r²SCAN+U predicts that UGdK2O6 (Fm-3m) has a conventional cell volume (Z = 4) of 643.2 Å³.